Calculated properties

We ran r²SCAN on Mg4Pt5In (P4/mmm) and found that its modulus of elasticity in shear is 62.1 GPa, its E is 162 GPa, its Poisson's ratio ν is 0.31, its density ρ is 12.4 g/cm3, its bulk modulus (K) is 141 GPa and its universal anisotropy index A^U is 0.69.